crystal & symmetry & system & functional & remark & result & measured \\
\hline
monoclinic CsRbRu2O8 & C2/m & - & DFT-r2SCAN & - & total magnetic moment per atom 0.00 Bohr magnetons per atom & - \\
orthorhombic MgZn5S6 & C222 & uniaxially strained by -2% along [001] & M05 & - & computed VBM–CBM gap 4.43 eV & - \\
SnGeO3 & R-3 & - & DFT-r2SCAN & - & electron polaron coupling constant α 3.20; binding energy of the electron polaron 126 meV; polaron mass for electrons 1.3 m0; hole Fröhlich coupling constant 4.65; binding energy E_pol of a hole polaron 187 meV; hole-polaron mass m_pol 4.3 m0 & - \\
triclinic Ni2RuSe4 & P-1 & - & DFT-r2SCAN & - & Ni 3d PDOS per atom integrated over occupied states 8.7; nickel 3d band centre (filled states only, Fermi level at zero) -2.24 eV; Ru 4d PDOS per atom integrated over occupied states 7.1; ruthenium 4d band centre (filled states only, Fermi level at zero) -2.51 eV; Se 4p PDOS per atom integrated over occupied states 4.3; selenium 4p band centre (filled states only, Fermi level at zero) -4.29 eV & - \\
rhombohedral CaLa3Rh8 & R3m & - & DFT-r2SCAN & - & average volume per atom 18.4 Å³/atom & - \\
monoclinic CuSe2Cl & P21/c & - & r2SCAN+rVV10 & - & m_e* 0.94 m0 & - \\
an amorphous solid of 24.7% Li2O, 75.3% B2O3 by moles & - & - & r2SCAN+rVV10 & a learned potential made the glass & longitudinal acoustic (LA) sound velocity v_LA 5.81 km s⁻¹; shear wave velocity 3.24 km s⁻¹ & - \\
CrIr2Al8 & Immm & - & DFT-r2SCAN & - & absolute local spin moment on Cr including SOC 1.38 Bohr magnetons & - \\
cubic H4PF & P-43m & - & G0W0+BSE & - & binding energy of the lowest Q = 0 exciton 0.810 eV; lowest bright exciton energy 6.657 eV; refractive index n at 589 nm with electron-hole interaction 1.827 & - \\
GaVO4 & C2/m & V vacancy, in the growth that favours it most & r2SCAN with HSE06 band edges & - & formation energy at the VBM for charge state -5 18.06 eV & - \\
monoclinic Pb2Cl3F & C2/m & - & r2SCAN+rVV10 & - & formation energy from the elements -1.68 eV atom⁻¹ & - \\
orthorhombic BaAu2GeS2Se2 & P21212 & - & mBEEF & doubtful: it includes the strain energy of another functional's geometry & formation energy from the elements -0.83 eV atom⁻¹ & - \\
Fm-3m Ac(100) on F-43m InAs(100) & - & - & r2SCAN+rVV10 & - & shortest film–substrate distance 3.06 angstrom & - \\
monoclinic CoIF2 & C2/m & - & DFT-HSE06 & - & maximum absolute local magnetic moment on Co (atomic-sphere integration) 2.65 Bohr magnetons & - \\
Heusler ScCu2Ga & - & - & DFT-r2SCAN & - & small-sphere absorption in water over the 400–700 nm range 17 μm²/μm³; small-sphere absorption in water over the 700–1350 nm range 6.4 μm²/μm³ & - \\
orthorhombic Fe3CoPtNi7 & Pmmm & -1% equibiaxial strain in (001) & MACE-MPA-0 (machine-learned potential) & - & average volume per atom 11.6 Å³/atom & - \\
double perovskite Ca2FeOsO6 & - & - & DFT-r2SCAN & - & net magnetization 0.21 T & - \\
Pd2PtAg6 & C2/m & - & DFT-r2SCAN & - & density of states at the Fermi level 0.25 per eV per atom & - \\
BaAg5Cd & I-4m2 & - & DFT-r2SCAN & - & Drude plasma frequency 4.84 eV; r.m.s. Fermi speed 6.36 ×10⁵ m/s; figure of merit ρ_0λ 15.5 ×10⁻¹⁶ Ω m²; lowest Drude plasma frequency 4.06 eV; highest plasma frequency ω_p in any direction 5.19 eV; resistivity–mean free path product along the best axis 13.9 ×10⁻¹⁶ Ω m² & - \\
chalcopyrite ZnSnP2 & I-42d & uniaxially strained by +1.5% along [110] & DFT-HSE06 & - & computed VBM–CBM gap 1.62 eV & unstrained ZnSnP2 (I-42d): band gap = 1.45 eV (298 K) \\
trigonal Ce2O2Se & P-3m1 & - & DFT-PBEsol & - & lowest q = 0 optical phonon frequency ν_opt (minus sign if imaginary) 108.8 1/cm & - \\
full-Heusler Ru2TiSn & - & holes & r2SCAN + SOC & The undoped crystal's own electrons and holes change the coefficient by 10 μV/K or more up to 10¹⁹ per cm³ at 300 K, up to 10¹⁹ at 600 K and up to 10²⁰ at 900 K, and the second set's often at heavier doping and lower temperature too. Those values hang on the gap, and on giving electrons and holes the same relaxation time. HSE06 gives these bands a gap of 0.66 eV & peak thermoelectric power factor per relaxation time at 300 K 6.6 ×10¹⁰ W/(m K² s); peak thermoelectric power factor per relaxation time at 600 K 15 ×10¹⁰ W/(m K² s); peak thermoelectric power factor per relaxation time at 900 K 24 ×10¹⁰ W/(m K² s) & - \\
hexagonal Zr6BBi2 & P-62m & - & DFT-r2SCAN & - & R at λ = 450 nm 42 %; R at λ = 550 nm 49 %; R at λ = 633 nm 52 %; R at λ = 650 nm 52 % & - \\
(001) tetragonal In8Sn surface & I4/mmm & 10.0 Å thick layer & DFT-r2SCAN & - & WF 3.94 eV & - \\
Mn2Ni3As & R-3m & - & DFT-r2SCAN & - & Mn-3d N(E_F) per eV per Mn atom 0.21; Ni-3d N(E_F) per eV per Ni atom 0.28; As-4s N(E_F) per eV per As atom 0.023; As-4p N(E_F) per eV per As atom 0.24 & - \\
rhombohedral Sr3Pt7Au2 & R-3m & - & DFT-r2SCAN & - & Sr-4d N(E_F) per eV per Sr atom 0.19; Pt-5d N(E_F) per eV per Pt atom 0.66; Au-5d N(E_F) per eV per Au atom 0.15 & - \\
σ-Ni2P2O7 & P21/c & at 600 K & r2SCAN+U & - & third-order force as a percentage of the second-order force for classical thermal displacements 18; percentage share of four-phonon interactions in the scattering of heat-conducting phonons 23; percent of lattice heat conduction due to interband phonon tunneling 33 & - \\
ScAgAl2 & Pnma & - & DFT-r2SCAN & - & formation energy from the elements -0.38 eV atom⁻¹ & - \\
rhombohedral SrLa2SnO6 & R3 & - & DFT-HSE06 & - & computed direct gap E_g^dir 5.45 eV; computed band-gap energy (incl. SOC) 5.09 eV; computed E_g^dir (with SOC) 5.44 eV & - \\
rhombohedral GeP3 & R-3m & electrons in the conduction band & HSE06 + SOC & - & Seebeck coefficient (1e+18 cm⁻³ doping, 300 K) 2 uV/K; Seebeck coefficient (1e+19 cm⁻³ doping, 300 K) 2 uV/K; Seebeck coefficient (1e+20 cm⁻³ doping, 300 K) 3 uV/K; Seebeck coefficient (1e+21 cm⁻³ doping, 300 K) 3 uV/K & - \\
CuIrBr6 & C2/m & - & rev-vdW-DF2 & - & average volume per atom 26.0 Å³/atom & - \\
monoclinic IrPdSb & P21/m & - & DFT-r2SCAN & - & avg. Bader charge (Ir) -0.57 e; avg. Bader charge (Pd) -0.16 e; avg. Bader charge (Sb) 0.74 e & - \\